| formula | space group | theory | remark | result |
|---|---|---|---|---|
| Hf2NbC2N | P3m1 | PBE | - | volume of the conventional unit cell 71.74 Å³; number of atoms in the cell 6 |
| V4CN3 | Pmm2 | r²SCAN | - | cell volume V 69.17 Å³; number of atoms in the cell 8; volume per atom 8.646 Å³ |
| Pd4AgHg3 | P4/mmm | r²SCAN | - | cell volume 136.8 Å³; number of formula units Z 1 |
| LiYI2Br2 | P2/m | HSE06+D3 | - | conventional cell volume (6 atoms) 207.4 Å³ |
| Li4TlY3O8 | P-4m2 | r²SCAN | - | volume of the unit cell (16 atoms) 198.2 Å³ |
| W2Mo | Cmcm | PBEsol | - | conventional cell volume (12 atoms) 186.8 Å³ |
| HfZr3S8 | Cmmm | MACE-MPA-0 (machine-learned potential) | doubtful: it relaxed to a cell whose proportions differ from the given one's by over 8% | cell volume V 489.5 Å³; number of formula units Z 2 |
| MnP4O12 | Pbcn | r2SCAN+U | - | volume of the conventional unit cell (Z = 4) 906.4 Å³; volume per atom 13.33 Å³ |
| In3Ag5O4 | Cm | rev-vdW-DF2 | - | cell volume V (24 atoms) 462.3 Å³ |
| Pt6CuAgZn | Fmm2 | HSE06 | - | conventional cell volume (36 atoms) 535.5 Å³ |
| NiIr2 | I4/mmm | r²SCAN | - | conventional cell volume 78.30 Å³; number of atoms in the cell 6 |
| Rh5InAl4 | P4/mmm | MACE-MPA-0 (machine-learned potential) | - | cell volume V (10 atoms) 142.5 Å³ |
| MoMnAs2 | Pmn21 | r²SCAN | - | cell volume 128.9 Å³; number of atoms in the cell 8 |
| GaSe | P-3m1 | r2SCAN+D4 | - | unit-cell volume 98.92 Å³; number of formula units Z 2 |
| La2PtSi | P21/m | PBEsol | - | cell volume V 198.2 Å³; number of formula units Z 2; volume per atom 24.78 Å³ |
| RhCu4 | R-3m | r²SCAN | - | unit cell volume (hexagonal axes, 15 atoms) 181.1 Å³; volume per atom 12.07 Å³ |
| ZrTi2N3 | C2/c | LDA | - | cell volume V 241.4 Å³; number of atoms in the cell 24 |
| Ti6InBi | Pm-3 | r2SCAN+rVV10 | - | conventional cell volume (Z = 1) 145.1 Å³ |
| TlAgSn2Te2 | P3m1 | r2SCAN+rVV10 | - | unit cell volume (6 atoms) 208.2 Å³ |
| Cu2CdSiTe2S2 | C2 | r²SCAN | - | unit cell volume 371.5 Å³; number of atoms in the cell 16 |
| W2MoSi4Ge2 | C2 | LDA | - | cell volume V (Z = 2) 246.4 Å³ |
| Na2ClF | P4/mmm | PBE | - | unit cell volume (4 atoms) 74.86 Å³ |
| MgBe3SiC3 | P21/m | r²SCAN | - | volume of the unit cell 135.7 Å³; number of atoms in the cell 16 |
| gamma-CuBr | - | PBEsol | - | unit cell volume (Z = 4) 176.7 Å³ |